Calculated properties

1. AgAlB4 (space group Immm, orthorhombic): r²SCAN unit cell volume (Z = 2) 113.9 Å³
2. TmCuSb2 (space group P4/nmm): r²SCAN unit cell volume 177.4 Å³, number of atoms in the cell 8
3. Cr2ZnN (space group P6_3/mmc, hexagonal): DFT-LDA volume of the conventional unit cell (8 atoms) 82.21 Å³
4. Hf2BeSi (space group Amm2, orthorhombic): GGA-PBEsol unit-cell volume (Z = 2) 127.8 Å³, volume per atom 15.98 Å³
5. Sn2HfGeSi2N8 (space group Cm): GGA-PBEsol unit cell volume 308.6 Å³, number of atoms in the cell 28
6. NbOBr2F (space group Cmcm): r2SCAN+rVV10 unit-cell volume (20 atoms) 477.2 Å³
7. SnMgSe2 (space group Pmc2_1, orthorhombic): PET-OMAD-S (machine-learned potential) volume of the unit cell 234.0 Å³, number of formula units Z 2
8. pyrite-type magnesium ditelluride: PET-OMat-S (machine-learned potential) unit cell volume (Z = 4) 359.6 Å³
9. BiSbS3 (space group Cm): PBE+D3(BJ) unit cell volume 484.2 Å³, number of atoms in the cell 20
10. HfZrSSe3 (space group P1, triclinic): r2SCAN+D3(BJ) unit-cell volume 148.4 Å³, number of formula units Z 1
11. V2Fe (space group Cmcm, orthorhombic): HSE12s unit cell volume (12 atoms) 142.4 Å³
12. LuNbS4 (space group I-4m2): GGA-PBEsol unit cell volume (12 atoms) 275.7 Å³, volume per atom 22.98 Å³
13. ScCu4Ga (space group F-43m): HSE12s volume of the unit cell (Z = 4) 337.9 Å³
14. Sr2ZnMoN4 (space group I-4, tetragonal): GGA-PBE volume of the conventional unit cell (Z = 2) 257.3 Å³
15. LuCo3 (space group R-3m): MS2 unit cell volume (hexagonal axes) 489.6 Å³, number of atoms in the cell 36, volume per atom 13.60 Å³
16. Sc3FeO (space group Pm-3m, cubic): PET-OMat-S (machine-learned potential) volume of the unit cell (Z = 1) 87.10 Å³
17. h-BN (space group P63/mmc): r2SCAN+rVV10 cell volume (4 atoms) 35.34 Å³
18. La2Rh4FeBi3 (space group P-4m2): r²SCAN (remark: not the ground state) unit cell volume 221.2 Å³, number of formula units Z 1
19. Cs2CaMnCl6 (space group Fm-3m, cubic): r2SCAN+U+rVV10 unit cell volume (40 atoms) 1139 Å³
20. Ce2CuIn8 (space group P4/mmm, tetragonal): r²SCAN conventional cell volume 272.0 Å³, number of atoms in the cell 11
21. SbSiTe4 (space group P-3, trigonal): r2SCAN+rVV10 unit cell volume (Z = 13) 2530 Å³
22. Th2InSb (space group R-3m, rhombohedral): r2SCAN+rVV10 cell volume V (hexagonal axes, Z = 3) 388.4 Å³
23. YPd2 (space group I4/mmm, tetragonal): r²SCAN unit cell volume (Z = 4) 233.2 Å³
24. vacancy-ordered double perovskite Cs2WCl6 (space group Fm-3m): r2SCAN+U+rVV10 volume of the conventional unit cell 1063 Å³, number of formula units Z 4